{"formula": "La₄Zr₃O₁₂", "sg": "P1", "case": "Ni replacing Zr (Ni_Zr), Wyckoff position 1a (0.84, 0.7, 0.46)", "xc": "r2SCAN with HSE06 band edges", "zero phonon line (electron capture at charge -1) [eV]": 3.37, "relaxation energy (electron capture at charge -1) [eV]": 1.30, "mean phonon energy (electron capture at charge -1) [meV]": 63, "lower bound on the Huang Rhys factor (electron capture at charge -1)": 20.5, "classical barrier to nonradiative capture (electron capture at charge -1) [eV]": 0.82, "emission peak if radiative (electron capture at charge -1) [eV]": 2.07}
{"formula": "MgO", "case": "C replacing Mg (C_Mg)", "xc": "r2SCAN with HSE06 band edges", "remark": "further charges may be stable", "zero phonon line (electron capture at charge +2) [eV]": 3.69, "relaxation energy (electron capture at charge +2) [eV]": 2.16, "emission width at 300 K (electron capture at charge +2) [eV]": 1.06}
{"formula": "TaI2Cl3", "sg": "P-1", "case": "I vacancy, site 2i at 0.5 0.61 0.35", "xc": "r2SCAN+rVV10 with HSE06 band edges", "remark": "further charges may be stable", "zero phonon line (hole capture at charge 0) [eV]": 1.21, "relaxation energy (hole capture at charge 0) [eV]": 0.23, "mean phonon energy (hole capture at charge 0) [meV]": 31, "lower bound on the Huang Rhys factor (hole capture at charge 0)": 7.2, "classical barrier to nonradiative capture (hole capture at charge 0) [eV]": 1.08, "emission peak if radiative (hole capture at charge 0) [eV]": 0.99}
{"formula": "double perovskite Ba2MgWO6", "sg": "Fm-3m", "case": "La on Ba's site", "xc": "r2SCAN with HSE06 band edges", "remark": "further charges may be stable", "zero phonon line (hole capture at charge 0) [eV]": 3.62, "relaxation energy (hole capture at charge 0) [eV]": 0.93, "mean phonon energy (hole capture at charge 0) [meV]": 75, "lower bound on the Huang Rhys factor (hole capture at charge 0)": 12.4, "classical barrier to nonradiative capture (hole capture at charge 0) [eV]": 1.96, "emission peak if radiative (hole capture at charge 0) [eV]": 2.69}
{"formula": "4H-SiC", "sg": "P6₃mc", "case": "Sn replacing C (Sn_C), on the 2b lattice site, (x, y, z) = (1/3, 2/3, 0.44)", "xc": "r2SCAN with HSE06 band edges", "zero phonon line (electron capture at charge +1) [eV]": 2.03, "relaxation energy (electron capture at charge +1) [eV]": 0.31, "mean phonon energy (electron capture at charge +1) [meV]": 84, "lower bound on the Huang Rhys factor (electron capture at charge +1)": 3.7, "classical barrier to nonradiative capture (electron capture at charge +1) [eV]": 2.38, "emission peak if radiative (electron capture at charge +1) [eV]": 1.72}
{"formula": "C₁₀H₁₄N₈O₄S₂", "sg": "P2₁/c", "case": "F replacing O (F_O), Wyck. 4e, frac. coords [0.41, 0.54, 0.65]", "xc": "r2SCAN+rVV10 with HSE06 band edges", "zero phonon line (hole capture at charge -1) [eV]": 2.55, "relaxation energy (hole capture at charge -1) [eV]": 0.77, "emission peak if radiative (hole capture at charge -1) [eV]": 1.78, "emission width at 300 K (hole capture at charge -1) [eV]": 0.63}
{"formula": "InGaS₃", "sg": "Cmc2₁", "case": "N replacing S (N_S), Wyckoff position 4a (0, 0.28, 0.24)", "xc": "r2SCAN+rVV10 with HSE06 band edges", "zero phonon line (electron capture at charge 0) [eV]": 1.96, "relaxation energy (electron capture at charge 0) [eV]": 0.41, "mean phonon energy (electron capture at charge 0) [meV]": 31, "lower bound on the Huang Rhys factor (electron capture at charge 0)": 13.0, "classical barrier to nonradiative capture (electron capture at charge 0) [eV]": 1.48, "emission peak if radiative (electron capture at charge 0) [eV]": 1.55}
{"formula": "luzonite Ga₃AlAs₄", "sg": "P-43m", "case": "H at an interstitial site (Hᵢ)", "xc": "r2SCAN with HSE06 band edges", "zero phonon line (electron capture at charge 0) [eV]": 1.26, "relaxation energy (electron capture at charge 0) [eV]": 0.43, "mean phonon energy (electron capture at charge 0) [meV]": 26, "lower bound on the Huang Rhys factor (electron capture at charge 0)": 16.5, "classical barrier to nonradiative capture (electron capture at charge 0) [eV]": 0.39, "emission peak if radiative (electron capture at charge 0) [eV]": 0.82}
{"formula": "BaAl₄O₇", "sg": "Pmn2₁", "case": "interstitial Ba (Baᵢ)", "xc": "r2SCAN with HSE06 band edges", "remark": "further charges may be stable", "zero phonon line (hole capture at charge +1) [eV]": 5.13, "relaxation energy (hole capture at charge +1) [eV]": 0.77, "mean phonon energy (hole capture at charge +1) [meV]": 62, "emission peak if radiative (hole capture at charge +1) [eV]": 4.36, "emission width at 300 K (hole capture at charge +1) [eV]": 0.56}
{"formula": "Li₃BS₃", "sg": "Pnma", "case": "vacant S site (Va_S), 4c (0.3, 0.25, 0.16)", "xc": "r2SCAN with HSE06 band edges", "zero phonon line (electron capture at charge +1) [eV]": 2.26, "relaxation energy (electron capture at charge +1) [eV]": 1.61}
{"formula": "β-Mg2P2O7", "sg": "C2/m", "case": "N on O's site, site 2c at 0 0 0.5", "xc": "r2SCAN with HSE06 band edges", "remark": "further charges may be stable", "zero phonon line (electron capture at charge 0) [eV]": 4.97, "relaxation energy (electron capture at charge 0) [eV]": 1.49, "mean phonon energy (electron capture at charge 0) [meV]": 96, "lower bound on the Huang Rhys factor (electron capture at charge 0)": 15.6, "classical barrier to nonradiative capture (electron capture at charge 0) [eV]": 2.02, "emission peak if radiative (electron capture at charge 0) [eV]": 3.48}
{"formula": "GaAl₃Sb₄", "sg": "P-43m", "case": "Sb antisite on the Al site (Sb_Al)", "xc": "r2SCAN+rVV10 with HSE06 band edges", "zero phonon line (electron capture at charge +2) [eV]": 0.65, "relaxation energy (electron capture at charge +2) [eV]": 0.09, "emission peak if radiative (electron capture at charge +2) [eV]": 0.56, "emission width at 300 K (electron capture at charge +2) [eV]": 0.16}